{"compound": "La4Rh4InPb intermetallic", "space_group": "#12", "method": "DFT-r2SCAN", "mean distance from the Pb site to its 4 nearest neighbours [Å]": 2.834}